DFT results

crystal & space group & method & heat of formation [eV atom⁻¹] & measured \\
\hline
Sc2Mn2Sn2C & C2/m, no. 12 & r²SCAN & -0.4 & - \\
Rb2MnU2S6 & C2/m, no. 12 & r2SCAN+rVV10 & -1.6 & - \\
BaBiBS4 & C2/m, no. 12 & r²SCAN & -1.1 & - \\
V8C7 & P4_332, no. 212 & GGA-PBEsol & -0.6 & - \\
Zn8SnGe3O16 & Cm, no. 8 & HSE06 & -1.6 & - \\
La2IrSn & Cmcm, no. 63 & r²SCAN & -0.8 & - \\
C2H8NO3P & P2_12_12_1, no. 19 & r2SCAN+rVV10 & -0.8 & - \\
MnB & I4_1/amd, no. 141 & r²SCAN & -0.5 & MnB (Pnma): formation enthalpy -75.31 kJ/mol (298 K) \\